Calculated properties

PET-OMat-S (machine-learned potential) predicts that Al2Ga4ScYN8 in I-4m2 has a cell volume V (Z = 2) of 403.9 Å³ and a volume per atom of 12.62 Å³. DFT-LDA gives Ga2Al2As3Bi in R3m a unit cell volume (hexagonal axes, 24 atoms) of 581.4 Å³ and a volume per atom of 24.23 Å³. r2SCAN meta-GGA predicts that Li8Ba3Ca3Si4N12 in P2 has a volume of the conventional unit cell of 367.2 Å³ and a number of atoms in the cell of 30. DFT-LDA predicts that CdZn3Mg2Se4Te2 in Cm has a cell volume of 613.7 Å³ and a number of atoms in the cell of 24. DFT-LDA gives rock-salt TaC in Fm-3m a cell volume of 86.00 Å³ and a number of formula units Z of 4. optB88-vdW predicts that NiAuIn in F-43m has a unit cell volume of 220.8 Å³ and a number of atoms in the cell of 12. PBE+D3 gives lithium aluminum telluride (LiAlTe2) in Amm2 a cell volume V (8 atoms) of 209.9 Å³. PET-OMAD-S (machine-learned potential) gives D1a Ni4W a cell volume (Z = 2) of 112.8 Å³.